According to PW91, Hf2ZrCN2 in #44 has a unit cell volume of 146.7 Å³ and a number of formula units Z of 2.
According to DFT-PBEsol, Cu3Au-type NbIr3 has a cell volume V (Z = 1) of 58.40 Å³.
According to DFT-PBEsol, Al2AsSb in #160 has a volume of the conventional unit cell (hexagonal axes) of 311.0 Å³ and a number of formula units Z of 3.
At the r²SCAN+rVV10 level, BiSc2F3 in #99 shows a cell volume V of 240.6 Å³, a number of formula units Z of 2 and a volume per atom of 20.05 Å³.
At the rVV10 level, TiTe3 in #11 shows a unit cell volume (8 atoms) of 226.7 Å³ and a volume per atom of 28.34 Å³.
At the DFT (r2SCAN) level, Mg2Si in P4/nmm shows a conventional cell volume of 118.9 Å³ and a number of formula units Z of 2.
At the DFT (LDA) level, Zr2CN in #62 shows a unit cell volume (Z = 4) of 192.2 Å³ and a volume per atom of 12.01 Å³.
According to OFR2, V4Mn in #87 has a volume of the conventional unit cell (10 atoms) of 124.3 Å³.
At the PET-MAD-S 1.6 (machine-learned potential) level, Rb2In4IClBr4 in #65 shows a cell volume V (24 atoms) of 928.2 Å³.
At the DFT (r2SCAN) level, VPt2Al in #225 shows a volume of the unit cell (16 atoms) of 237.2 Å³.
According to DFT-PBEsol, 1T-ZrS2 has a volume of the conventional unit cell (3 atoms) of 67.17 Å³ and a volume per atom of 22.39 Å³.
At the r²SCAN+rVV10 level, Ca2CuO3 in Immm shows a unit cell volume (Z = 2) of 147.2 Å³.
At the DFT-PBEsol level, Mg2AsI in #160 shows a unit-cell volume (hexagonal axes, Z = 3) of 374.7 Å³.
At the r²SCAN+SOC level, TaTi3C2Si2 in #25 shows a cell volume (Z = 1) of 110.4 Å³.
At the DFT (LDA) level, NaAs3 in #166 shows a volume of the unit cell (hexagonal axes) of 381.0 Å³ and a number of atoms in the cell of 12.
According to DFT-PBEsol, Ge6SiO8 in #216 has a cell volume of 950.5 Å³ and a number of atoms in the cell of 60.
According to MACE-MPA-0+D3(BJ) (machine-learned potential), C4O2Se4 in #14 (remark: doubtful: it relaxed to a cell whose proportions differ from the given one's by over 8%) has a cell volume V of 392.3 Å³, a number of atoms in the cell of 20 and a volume per atom of 19.61 Å³.
According to PBEsol+D3(BJ), KNaSe in #216 has a unit cell volume of 360.9 Å³ and a number of formula units Z of 4.
According to SevenNet-0+D3(BJ) (machine-learned potential), LaBiO2I2 in P4mm has a unit cell volume (Z = 1) of 151.1 Å³.
According to rev-vdW-DF2, Ge4SSe2Te in #6 has a conventional cell volume of 194.1 Å³, a number of formula units Z of 1 and a volume per atom of 24.26 Å³.
According to DFT (r2SCAN), K4V2O3(SO4)4 in #2 has a unit cell volume of 883.9 Å³ and a number of atoms in the cell of 58.
According to DFT (LDA), zincblende MgS has a cell volume V of 174.9 Å³ and a number of formula units Z of 4.
According to DFT (r2SCAN), Ca7Cu3 in #186 has a unit cell volume of 611.4 Å³ and a number of formula units Z of 2.
At the MS2 level, BaIr2As2 in #139 shows a cell volume (Z = 2) of 210.6 Å³ and a volume per atom of 21.06 Å³.
According to AM05, CsHgBiF6 in #149 has a unit-cell volume of 214.8 Å³ and a number of formula units Z of 1.
At the CHGNet 0.3.0 (machine-learned potential) level, GaBNP in #156 shows a volume of the unit cell (4 atoms) of 49.45 Å³.
According to MS2, Mo in Im-3m has a unit cell volume of 31.17 Å³ and a number of atoms in the cell of 2.
At the PET-OMat-S (machine-learned potential) level, MgTe in #136 shows a volume of the unit cell (Z = 4) of 288.7 Å³.
At the r²SCAN+rVV10 level, CsYbAlSe3 in #63 shows a unit cell volume of 727.4 Å³, a number of formula units Z of 4 and a volume per atom of 30.31 Å³.
At the DFT-PBEsol level, Mn2Fe2Co in #8 shows a unit-cell volume (10 atoms) of 100.5 Å³ and a volume per atom of 10.05 Å³.
According to DFT (LDA), InAl3As2Sb2 in #8 has a unit cell volume (16 atoms) of 423.5 Å³.
At the PET-OMat-S (machine-learned potential) level, InSb shows a cell volume V (Z = 4) of 291.9 Å³ and a volume per atom of 36.49 Å³.